Calculated properties

At the DFT-PBEsol level, Ag2GaBO4 (I-4) (+0.75% biaxial strain in the (001) plane) shows a V/N of 11.2 Å³/atom.